Calculations on PdAgGa4 in Fddd with DFT-r2SCAN yield an unscreened intraband plasma energy of 7.15 eV, a smallest principal value of unscreened ħω_p of 6.70 eV, an energy of the lowest-lying plasmon of 13.88 eV, a localized surface plasmon resonance quality factor −ε1/ε2 at 633 nm of 0.29, an opaque-surface solar absorptance α_sol of 29 % and a luminous transmittance T_lum for a 10 nm thin film of 15 %.